Simulation summary

crystal & symmetry & system & functional & CBM effective mass [mₑ] \\
\hline
LuScO$_3$ & R$\bar{3}$c & at the lattice parameters of YLuO$_3$ & SCAN & 0.66 \\